DFT results

Formula, Symmetry, System, Functional, Sn Mössbauer isomer shift with respect to CaSnO3 or SnO2 [mm/s], Quadrupole splitting (QS) at the Sn site [mm/s], Principal component of the electric field gradient at the tin site [×10²¹ V/m²], Sn-site field-gradient asymmetry parameter
CaAu2SnSe4, "I222, #23", 119Sn Mössbauer spectrum, r²SCAN+rVV10, 1.69, -0.29, 3.30, 0.54
Sc2Co2Sn, "C2/c, #15", 119Sn Mössbauer spectrum, r²SCAN, 1.60, 0.88, -10.5, 0.24
Cs3Li2SnI9, "P-3m1, #164", 119Sn Mössbauer spectrum, r²SCAN+rVV10, 1.52, -0.02, 0.24, 0.00
Sc6InSn, "P4/mmm, #123", 119Sn Mössbauer spectrum, r²SCAN, 1.58, 0.04, -0.48, 0.00
Y3PdPt2InSn2, "Amm2, #38", 119Sn Mössbauer spectrum, r²SCAN, 1.71, 0.54, -6.40, 0.34
Ba2Pt2In3Sn, Cm, 119Sn Mössbauer spectrum, r²SCAN, 1.94, -0.71, 8.37, 0.34
VSn4, "Im-3m, #229", 119Sn Mössbauer spectrum, r²SCAN, 2.21, 1.86, -22.4, 0.00
CaCu3Sn4O12, "Im-3, #204", 119Sn Mössbauer spectrum, r²SCAN, 0.06, 0.09, -1.14, 0.00
BaSn2, "Fd-3m, #227", 119Sn Mössbauer spectrum, r²SCAN, 2.43, -1.15, 13.8, 0.00
Ti2Ni2Sn, "P42/mnm, #136", 119Sn Mössbauer spectrum, r²SCAN, 1.48, -1.19, 14.4, 0.00
Mg2Ir2Sn, "Immm, #71", 119Sn Mössbauer spectrum, r²SCAN, 1.72, -3.27, 37.5, 0.56
BaSr4Al5Sn, "P-6m2, #187", 119Sn Mössbauer spectrum, r²SCAN, 2.02, -0.46, 5.54, 0.00